Computed values

[r2SCAN] Ba8In2Ir (C2/m): formation energy = -0.28 eV/atom
[r2SCAN] Al2CrIr2NiV2 (P-4m2): formation energy = -0.60 eV/atom
[r2SCAN+rVV10 shifted to the HSE06 gap] C10H14S2 (C2/c): refractive index at 589 nm (at 32° from c) = 1.69, refractive index at 589 nm (at 12° from a) = 1.82, refractive index at 589 nm (along b) = 1.90
[r2SCAN+U and PBEsol+U] NiO4SnZn (Imma): electronic permittivity = 4.57, ionic permittivity = 5.52, refractive index = 2.14, birefringence = 0.066, reflectance below the gap = 0.131, electronic polarisability = 10.3 Å³ per formula unit